First-principles data

La2ScAlO6 (space group Fm-3m) by SevenNet-l3i5 (machine-learned potential) => cell volume (40 atoms) 486.6 Å³, volume per atom 12.17 Å³